When Ti3TaCo4 in R-3m is calculated with DFT-r2SCAN, the main component Vzz of the EFG tensor at Ta is -0.92 ×10²¹ V/m², the asymmetry parameter of the electric field gradient at Ta is 0.00, the absolute value of the nuclear quadrupole coupling constant of tantalum is 70.4 MHz and the highest-frequency Ta NQR line is 15.1 MHz.

We ran r2SCAN+rVV10 on Cs6GaSb3 in P21/m and found that its main component Vzz of the EFG tensor at Ga is 13.0 ×10²¹ V/m², its asymmetry parameter of the electric field gradient at Ga is 0.14, its absolute value of the nuclear quadrupole coupling constant of gallium is 53.6 MHz and its highest-frequency Ga NQR line is 26.9 MHz.

When Sr2CuGeSi2 in Fmmm is calculated with DFT-r2SCAN, the main component Vzz of the EFG tensor at Cu is 5.51 ×10²¹ V/m², the asymmetry parameter of the electric field gradient at Cu is 0.27, the absolute value of the nuclear quadrupole coupling constant of copper is 29.3 MHz, the highest-frequency Cu NQR line is 14.8 MHz, the main component Vzz of the EFG tensor at Ge is 6.12 ×10²¹ V/m² and the asymmetry parameter of the electric field gradient at Ge is 0.17.

We ran DFT-r2SCAN on Sc4Ru2In5 in P2/m and found that its main component Vzz of the EFG tensor at Ru is -7.86 ×10²¹ V/m², its asymmetry parameter of the electric field gradient at Ru is 0.59, its absolute value of the nuclear quadrupole coupling constant of ruthenium is 87.4 MHz and its highest-frequency Ru NQR line is 24.7 MHz.

When YZr5 in Amm2 is calculated with DFT-r2SCAN, the main component Vzz of the EFG tensor at Y is -5.78 ×10²¹ V/m² and the asymmetry parameter of the electric field gradient at Y is 0.63.

We ran DFT-r2SCAN on Ba2Pt6ZnB in R-3m and found that its main component Vzz of the EFG tensor at Ba is -2.36 ×10²¹ V/m², its asymmetry parameter of the electric field gradient at Ba is 0.00, its absolute value of the nuclear quadrupole coupling constant of barium is 13.5 MHz, its highest-frequency Ba NQR line is 6.74 MHz, its main component Vzz of the EFG tensor at Zn is -9.60 ×10²¹ V/m² and its asymmetry parameter of the electric field gradient at Zn is 0.00.

When La4Ir2Pt in I-42d is calculated with DFT-r2SCAN, the main component Vzz of the EFG tensor at La is -5.22 ×10²¹ V/m², the asymmetry parameter of the electric field gradient at La is 0.44, the absolute value of the nuclear quadrupole coupling constant of lanthanum is 26.0 MHz and the highest-frequency La NQR line is 5.46 MHz.

When Sc6FeS2 in P-62m is calculated with DFT-r2SCAN, the main component Vzz of the EFG tensor at Fe is 1.90 ×10²¹ V/m², the asymmetry parameter of the electric field gradient at Fe is 0.00, the main component Vzz of the EFG tensor at S is -1.40 ×10²¹ V/m², the asymmetry parameter of the electric field gradient at S is 0.00, the absolute value of the nuclear quadrupole coupling constant of sulfur is 2.35 MHz and the highest-frequency S NQR line is 1.17 MHz.

We ran r2SCAN+rVV10 on Ba6SbP2Cl3 in C2/m and found that its main component Vzz of the EFG tensor at Sb is 6.04 ×10²¹ V/m², its asymmetry parameter of the electric field gradient at Sb is 0.21, its absolute value of the nuclear quadrupole coupling constant of antimony is 79.3 MHz, its highest-frequency Sb NQR line is 23.6 MHz, its main component Vzz of the EFG tensor at P is 1.38 ×10²¹ V/m² and its asymmetry parameter of the electric field gradient at P is 0.19.

When Sr2Au3Zn in Fmmm is calculated with DFT-r2SCAN, the main component Vzz of the EFG tensor at Zn is 8.62 ×10²¹ V/m², the asymmetry parameter of the electric field gradient at Zn is 0.00, the absolute value of the nuclear quadrupole coupling constant of zinc is 25.4 MHz and the highest-frequency Zn NQR line is 7.63 MHz.

When K3Sr2UO6 in C2/m is calculated with r2SCAN+U, the main component Vzz of the EFG tensor at Sr is 8.24 ×10²¹ V/m², the asymmetry parameter of the electric field gradient at Sr is 0.03, the absolute value of the nuclear quadrupole coupling constant of strontium is 60.8 MHz and the highest-frequency Sr NQR line is 10.1 MHz.

When La6As3TeS2 in C2/m is calculated with r2SCAN+rVV10, the main component Vzz of the EFG tensor at Te is -2.58 ×10²¹ V/m², the asymmetry parameter of the electric field gradient at Te is 0.84, the main component Vzz of the EFG tensor at S is -0.47 ×10²¹ V/m², the asymmetry parameter of the electric field gradient at S is 0.86, the absolute value of the nuclear quadrupole coupling constant of sulfur is 0.785 MHz and the highest-frequency S NQR line is 0.438 MHz.

When LaCu4Zn8 in I4/mmm is calculated with DFT-r2SCAN, the main component Vzz of the EFG tensor at La is 10.8 ×10²¹ V/m², the asymmetry parameter of the electric field gradient at La is 0.00, the absolute value of the nuclear quadrupole coupling constant of lanthanum is 53.9 MHz, the highest-frequency La NQR line is 11.6 MHz, the main component Vzz of the EFG tensor at Cu is -1.92 ×10²¹ V/m² and the asymmetry parameter of the electric field gradient at Cu is 0.55.

When PbPaCl6 in C2/m is calculated with r2SCAN+rVV10, the main component Vzz of the EFG tensor at Pb is -9.15 ×10²¹ V/m² and the asymmetry parameter of the electric field gradient at Pb is 0.08.

We ran r2SCAN+U+rVV10 on Tl2VI4Br2 in C2/m and found that its main component Vzz of the EFG tensor at Tl is -2.26 ×10²¹ V/m², its asymmetry parameter of the electric field gradient at Tl is 0.38, its main component Vzz of the EFG tensor at V is 2.78 ×10²¹ V/m², its asymmetry parameter of the electric field gradient at V is 0.13, its absolute value of the nuclear quadrupole coupling constant of vanadium is 3.50 MHz and its highest-frequency V NQR line is 0.748 MHz.

When Mn5NiPd6 in Immm is calculated with DFT-r2SCAN, the main component Vzz of the EFG tensor at Ni is -6.84 ×10²¹ V/m², the asymmetry parameter of the electric field gradient at Ni is 0.38, the absolute value of the nuclear quadrupole coupling constant of nickel is 26.8 MHz and the highest-frequency Ni NQR line is 13.7 MHz.

We ran r2SCAN+rVV10 on Na2PbCeSe4 in P2/m and found that its main component Vzz of the EFG tensor at Pb is 3.74 ×10²¹ V/m² and its asymmetry parameter of the electric field gradient at Pb is 0.23.

When VWCr in I4mm is calculated with DFT-r2SCAN, the main component Vzz of the EFG tensor at Cr is -0.33 ×10²¹ V/m², the asymmetry parameter of the electric field gradient at Cr is 0.00, the absolute value of the nuclear quadrupole coupling constant of chromium is 1.19 MHz and the highest-frequency Cr NQR line is 0.596 MHz.

We ran DFT-r2SCAN on Sc5Zr3N8 in R-3m and found that its main component Vzz of the EFG tensor at Zr is 0.58 ×10²¹ V/m², its asymmetry parameter of the electric field gradient at Zr is 0.13, its absolute value of the nuclear quadrupole coupling constant of zirconium is 2.46 MHz and its highest-frequency Zr NQR line is 0.735 MHz.

When C15H9F5N2O in P-1 is calculated with r2SCAN+rVV10, the main component Vzz of the EFG tensor at O is 16.8 ×10²¹ V/m², the asymmetry parameter of the electric field gradient at O is 0.62, the absolute value of the nuclear quadrupole coupling constant of oxygen is 10.4 MHz and the highest-frequency O NQR line is 2.94 MHz.

When La6C2O2N in C2/m is calculated with DFT-r2SCAN, the main component Vzz of the EFG tensor at N is 0.71 ×10²¹ V/m², the asymmetry parameter of the electric field gradient at N is 0.83, the absolute value of the nuclear quadrupole coupling constant of nitrogen is 0.351 MHz and the highest-frequency N NQR line is 0.337 MHz.

We ran r2SCAN+rVV10 on C16H28N2NiO8 in P-1 and found that its main component Vzz of the EFG tensor at N is -7.72 ×10²¹ V/m², its asymmetry parameter of the electric field gradient at N is 0.03, its absolute value of the nuclear quadrupole coupling constant of nitrogen is 3.82 MHz, its highest-frequency N NQR line is 2.89 MHz, its main component Vzz of the EFG tensor at Ni is 15.1 ×10²¹ V/m² and its asymmetry parameter of the electric field gradient at Ni is 0.02.

When KHgMnBr6 in P-31c is calculated with r2SCAN+U+rVV10, the main component Vzz of the EFG tensor at K is -0.40 ×10²¹ V/m², the asymmetry parameter of the electric field gradient at K is 0.00, the absolute value of the nuclear quadrupole coupling constant of potassium is 0.586 MHz, the highest-frequency K NQR line is 0.293 MHz, the main component Vzz of the EFG tensor at Mn is -0.45 ×10²¹ V/m² and the asymmetry parameter of the electric field gradient at Mn is 0.00.

We ran r2SCAN+rVV10 on Sn4Bi in R-3m and found that its main component Vzz of the EFG tensor at Bi is -6.27 ×10²¹ V/m², its asymmetry parameter of the electric field gradient at Bi is 0.00, its absolute value of the nuclear quadrupole coupling constant of bismuth is 64.0 MHz and its highest-frequency Bi NQR line is 10.7 MHz.